Computed values

Q: What does r²SCAN give for MgIn4Bi (Cmcm, #63)?
A: The PDOS(E_F) of indium 5s orbitals per eV per atom of In is 0.11, the PDOS(E_F) of indium 5p orbitals per eV per atom of In is 0.43, the PDOS(E_F) of bismuth 6s orbitals per eV per atom of Bi is 0.047 and the PDOS(E_F) of bismuth 6p orbitals per eV per atom of Bi is 0.42.

Q: What does r²SCAN give for TiCuSiAs (P4/nmm, #129)?
A: The PDOS(E_F) of titanium 3d orbitals per eV per atom of Ti is 0.54, the PDOS(E_F) of copper 3d orbitals per eV per atom of Cu is 0.052, the PDOS(E_F) of silicon 3p orbitals per eV per atom of Si is 0.13, the PDOS(E_F) of arsenic 4s orbitals per eV per atom of As is 0.003 and the PDOS(E_F) of arsenic 4p orbitals per eV per atom of As is 0.13.

Q: What does r²SCAN+rVV10 give for Ba3AsBr2 (Immm)?
A: The PDOS(E_F) of barium 5d orbitals per eV per atom of Ba is 0.63, the PDOS(E_F) of arsenic 4s orbitals per eV per atom of As is 0.003, the PDOS(E_F) of arsenic 4p orbitals per eV per atom of As is 0.056 and the PDOS(E_F) of bromine 4p orbitals per eV per atom of Br is 0.026.

Task: estimate the r²SCAN+U result for Sr4CrTa3O12 (Im-3m, #229).
Answer: PDOS(E_F) of strontium 4d orbitals per eV per atom of Sr 0.038, PDOS(E_F) of chromium 3d orbitals per eV per atom of Cr 0.14, PDOS(E_F) of tantalum 5d orbitals per eV per atom of Ta 0.85 and PDOS(E_F) of oxygen 2p orbitals per eV per atom of O 0.050